W0.75Mo0.25Se2/MoSeTe bilayer / HSE06 with r2SCAN's spin-orbit shift / calculated energy gap of MoSeTe 1.592 eV / calculated energy gap of W0.75Mo0.25Se2 1.741 eV
PtSSe on Mo0.25W0.75Te2 / HSE06 with r2SCAN's spin-orbit shift / calculated energy gap of Mo0.25W0.75Te2 1.223 eV / calculated energy gap of PtSSe 2.111 eV